Calculated properties

| crystal | space group | theory | remark | result |
|---|---|---|---|---|
| monoclinic Ga2In6Sn | C2/m | r²SCAN | elastically unstable | C46 3.6 GPa |
| rhombohedral Cu3LaSe3 | R-3 | r²SCAN | - | C15 -5.7 GPa |
| CsMnCl3·2H2O | Pcca | r2SCAN+U | - | C11 53.1 GPa; C12 10.4 GPa; C13 15.4 GPa; C22 25.5 GPa; C23 9.5 GPa; C33 35.0 GPa |
| Y6SiAs2Se3 | C2/m | r²SCAN | - | C44 77.1 GPa; C55 45.4 GPa; C66 41.8 GPa; C15 17.5 GPa; C25 -8.2 GPa; C35 -5.4 GPa |
| monoclinic As2O6TiZn | Cm | r²SCAN | - | C44 17.1 GPa; C55 15.3 GPa; C66 34.1 GPa; C15 13.8 GPa; C25 11.1 GPa; C35 15.5 GPa |
| monoclinic PdPtS4 | C2/m | r2SCAN+rVV10 | - | C44 52.1 GPa; C55 12.7 GPa; C66 8.8 GPa; C15 -0.1 GPa; C25 -4.4 GPa; C35 -22.9 GPa |
| Ba2NiRhBi4 | Amm2 | r2SCAN+rVV10 | - | C11 99.5 GPa; C12 40.2 GPa; C13 46.7 GPa; C22 81.9 GPa; C23 35.4 GPa; C33 93.7 GPa |
| Na3BiMg2O6 | C2/m | r²SCAN | - | C46 -0.9 GPa |